First-principles data

tetragonal Nb4FeSi (space group No. 124); r2SCAN; density 7.79 g/cm³; energy above competing phases 79 meV/atom; cohesive energy 6.10 eV/atom; states at Fermi level 0.91 per eV per atom
cubic Cs3Ge13Si4 (space group No. 227); r2SCAN; density 4.92 g/cm³; energy above competing phases 83 meV/atom; cohesive energy 3.58 eV/atom; states at Fermi level 0.39 per eV per atom
Si0.65Ta0.35O1.5N0.45 glass; a learned potential; density 4.282 g/cm³; number density 68.014 atoms/nm³; mean coordination of the cations 4.359
orthorhombic Ho6AsP4 (space group No. 63); r2SCAN; density 7.66 g/cm³; energy above competing phases 1 meV/atom; states at Fermi level 0.31 per eV per atom
rhombohedral Pd3Te8 (space group No. 148); r2SCAN; density 7.89 g/cm³; energy above competing phases 42 meV/atom; cohesive energy 3.00 eV/atom; states at Fermi level 0.48 per eV per atom
orthorhombic Y5Ge2Sb2 (space group No. 64), without spin polarization; r2SCAN; density 5.78 g/cm³; cohesive energy 4.87 eV/atom; states at Fermi level 0.769 per eV per atom
orthorhombic BiMoO4 (space group No. 63); r2SCAN+rVV10; density 7.64 g/cm³; cohesive energy 5.20 eV/atom; states at Fermi level 0.195 per eV per atom
Te43Ge30Se27 glass; r2SCAN+rVV10 (remark: a learned potential made the glass); density 4.97 g/cm³
tetragonal Zr2AuIn (space group No. 123); r2SCAN (remark: elastically unstable); density 10 g/cm³
monoclinic MgTi3V2Si2O16 (space group No. 14); r2SCAN; density 3.49 g/cm³; energy above competing phases 87 meV/atom; cohesive energy 6.23 eV/atom
VPd2Au (space group I4/mmm); LDA; density 13.39 g/cm³; energy above competing phases 7 meV/atom; states at Fermi level 0.72 per eV per atom
Pr2SiP (space group Cmcm); r2SCAN; density 5.43 g/cm³; energy above competing phases 7 meV/atom; states at Fermi level 0.35 per eV per atom
KCu2TaSe4 (space group Ama2); r2SCAN; density 5.24 g/cm³; energy above competing phases -1 meV/atom; cohesive energy 4.20 eV/atom
PtSi2 (space group Cmce); rev-vdW-DF2; density 8.84 g/cm³; energy above competing phases 27 meV/atom; states at Fermi level 0.20 per eV per atom
orthorhombic Ba2Sb2O7 (space group No. 74); r2SCAN+rVV10; density 6.48 g/cm³; energy above competing phases 2 meV/atom; cohesive energy 5.04 eV/atom
tetragonal Ni3Au (space group No. 139); PBEsol; density 12.84 g/cm³; mean distance to the nearest neighbour 2.571 Å; lattice constant a 3.643 Å; lattice constant c 14.54 Å; mean distance from the Au site to its 12 nearest neighbours 2.574 Å
HfO2-Al2O3 glass (molar ratio 78:22); r2SCAN+rVV10 (remark: a learned potential made the glass); density 7.642 g/cm³; Young's modulus 147.566 GPa; mean coordination of the cations 5.689; mean bond length 2.023 Å; formation energy -3.551 eV/atom
Y2IrGe (space group P21/m); r2SCAN; density 8.20 g/cm³; energy above competing phases 22 meV/atom; cohesive energy 5.75 eV/atom; states at Fermi level 0.70 per eV per atom
cubic MgZr3 (space group No. 223); r2SCAN; density 5.43 g/cm³; energy above competing phases 128 meV/atom; cohesive energy 4.58 eV/atom; states at Fermi level 1.19 per eV per atom
Tm5ZrMnCo9Si2 (space group P3m1); r2SCAN; density 9.88 g/cm³; energy above competing phases 64 meV/atom; states at Fermi level 0.45 per eV per atom
monoclinic Y2ZrGeSe6 (space group No. 13); r2SCAN+rVV10; density 4.93 g/cm³; energy above competing phases 25 meV/atom; cohesive energy 5.08 eV/atom
Se69Sb19Ge12 glass; r2SCAN+rVV10 (remark: a learned potential made the glass); density 4.73 g/cm³
cubic Li5Al3Se6I2 (space group No. 217); r2SCAN+rVV10; density 3.57 g/cm³; energy above competing phases 28 meV/atom; cohesive energy 3.65 eV/atom
trigonal Tl2O (space group No. 164); r2SCAN+rVV10; density 10.27 g/cm³; mean distance to the nearest neighbour 2.530 Å; lattice constant a 3.516 Å; lattice constant c 6.418 Å; mean distance from the Tl site to its 3 nearest neighbours 2.530 Å [experiment: Tl2O (rhombohedral, R-3m): density 10.36 g/cm³]